- intermetallic CuAu4Zn7 in P-1: r²SCAN mean Cu Bader volume 13.3 Å3, mean Au Bader volume 19.9 Å3, mean Zn Bader volume 12.5 Å3
- intermetallic Y2ScRu in Imm2: r²SCAN mean Y Bader volume 21.4 Å3, mean Sc Bader volume 17.0 Å3, mean Ru Bader volume 36.7 Å3
- AmBrCl in Pnma: r²SCAN+rVV10 mean Am Bader volume 22.4 Å3, mean Br Bader volume 31.3 Å3, mean Cl Bader volume 24.4 Å3
- intermetallic ScNiPdIn in F-43m: r²SCAN mean Sc Bader volume 10.4 Å3, mean Ni Bader volume 16.5 Å3, mean Pd Bader volume 20.4 Å3, mean In Bader volume 18.0 Å3
- Sr2AmVO6 in Fm-3m: r²SCAN mean Sr Bader volume 17.3 Å3, mean Am Bader volume 15.2 Å3, mean V Bader volume 6.3 Å3, mean O Bader volume 13.6 Å3
- BaAlGe in P213: r²SCAN mean Ba Bader volume 29.5 Å3, mean Al Bader volume 18.9 Å3, mean Ge Bader volume 38.0 Å3
- Hg3SeO10Te2 in P2_1: r²SCAN+rVV10 mean Hg Bader volume 18.5 Å3, mean Te Bader volume 17.9 Å3, mean Se Bader volume 8.2 Å3, mean O Bader volume 14.0 Å3
- intermetallic ThMn4Al8 in I4/mmm: r²SCAN mean Th Bader volume 22.9 Å3, mean Mn Bader volume 17.4 Å3, mean Al Bader volume 14.4 Å3
- intermetallic Ca2Rh3Al in R-3m: r²SCAN mean Ca Bader volume 12.8 Å3, mean Rh Bader volume 24.0 Å3, mean Al Bader volume 8.9 Å3
- sodium plutonium titanium selenide Na2Pu2TiSe6 in C2/m: r²SCAN+rVV10 mean Na Bader volume 9.6 Å3, mean Pu Bader volume 21.1 Å3, mean Ti Bader volume 10.2 Å3, mean Se Bader volume 36.0 Å3
- intermetallic HoPt2 in Fd-3m: r²SCAN mean Ho Bader volume 15.4 Å3, mean Pt Bader volume 19.9 Å3
- ErCd2 in P6/mmm: r²SCAN mean Er Bader volume 18.6 Å3, mean Cd Bader volume 26.0 Å3